DFT results

formula	space group	theory	result
Sc$_2$Ir$_5$InB$_2$	P4/mbm	r2SCAN	cell volume V 280.8 Å³; number of atoms in the cell 20
BeGeN$_2$	Pmc2$_1$	HSE06	cell volume V (Z = 2) 72.96 Å³; volume per atom 9.120 Å³
Zr$_2$MoN$_3$	I4/mmm	PBEsol	cell volume V (Z = 2) 134.4 Å³
manganese(II) fluoride (MnF$_2$)	Pnma	r²SCAN+U	cell volume V 142.2 Å³; number of atoms in the cell 12
Y4P4Te3Se	Cm	PET-MAD-S 1.6 (machine-learned potential)	cell volume V (24 atoms) 573.8 Å³; volume per atom 23.91 Å³
CdZn$_5$Se$_4$Te$_2$	P31m	Stillinger-Weber (force field)	cell volume V (12 atoms) 306.1 Å³
half-Heusler LuNiSb	F-43m	AM05+U	cell volume V (12 atoms) 230.4 Å³
K$_2$HfF$_4$BrCl	Cm	PET-MAD-S 1.6 (machine-learned potential)	cell volume V (18 atoms) 385.1 Å³; volume per atom 21.39 Å³
AuInO$_2$	R-3m	SevenNet-l3i5 (machine-learned potential)	cell volume V (hexagonal axes, 12 atoms) 185.1 Å³
PbGaBO$_4$	Pnma	MACE-MPA-0 (machine-learned potential)	cell volume V (Z = 4) 363.4 Å³; volume per atom 12.98 Å³
aluminum monoxide (AlO)	Imm2	r2SCAN	cell volume V 116.6 Å³; number of formula units Z 4
La$_4$N$_2$F	P-3m1	PBEsol	cell volume V (7 atoms) 146.4 Å³
Ta$_6$AgAu$_3$	Amm2	SOGGA	cell volume V (Z = 2) 341.1 Å³
SnPbSeTe	P4/nmm	rev-vdW-DF2	cell volume V (8 atoms) 246.1 Å³; volume per atom 30.76 Å³
SiGe2P3	P-1	LDA	cell volume V 241.3 Å³; number of formula units Z 2; volume per atom 20.11 Å³
baddeleyite-type titanium dioxide	-	SevenNet-0 (machine-learned potential)	cell volume V (12 atoms) 119.1 Å³
ZnTlAlSeTe3	P1	LDA	cell volume V (Z = 1) 201.8 Å³
CaCuP	P6$_3$/mmc	PET-OMat-S (machine-learned potential)	cell volume V 111.0 Å³; number of formula units Z 2
TiCrSe2	P-3m1	MACE-MPA-0 (machine-learned potential)	cell volume V (Z = 1) 73.03 Å³
Pt$_2$AgGa	P4/mmm	r2SCAN	cell volume V (Z = 1) 61.56 Å³; volume per atom 15.39 Å³
monocalcium aluminate (CaAl$_2$O$_4$)	P2$_1$/m	PBEsol	cell volume V (Z = 2) 144.8 Å³
TiPb$_2$S$_4$Se$_2$	P-3m1	PBE+D3(BJ)	cell volume V (9 atoms) 201.7 Å³
La3CuGeSe7	P63	revPBE	cell volume V 644.9 Å³; number of atoms in the cell 24
Co2Cu3NiAl6	Pm	PBEsol	cell volume V (Z = 1) 145.4 Å³; volume per atom 12.11 Å³
B2 NiAl	Pm-3m	AM05	cell volume V 23.35 Å³; number of atoms in the cell 2
RhPt$_2$B	Cm	r2SCAN	cell volume V 104.4 Å³; number of formula units Z 2
B2AsN	P-4m2	SG4	cell volume V (Z = 1) 37.46 Å³
Ga2AlBSb4	Pm	MACE-MPA-0 (machine-learned potential)	cell volume V 214.0 Å³; number of formula units Z 1
defect chalcopyrite cadmium indium telluride	-	r²SCAN+rVV10	cell volume V 495.6 Å³; number of formula units Z 2
ZnZrTe3	Pnma	r²SCAN+rVV10	cell volume V 1188 Å³; number of atoms in the cell 40; volume per atom 29.69 Å³
B20 cobalt monosilicide	P2$_1$3	PBEsol	cell volume V 84.36 Å³; number of formula units Z 4; volume per atom 10.55 Å³
HfTa3V4	P4/mmm	SG4	cell volume V 126.8 Å³; number of formula units Z 1; volume per atom 15.85 Å³